When A15 Nb3Sn (Pm-3n) is calculated with r2SCAN (remark: the magnetic order is undecided), the net moment is 0.5 μB/formula unit.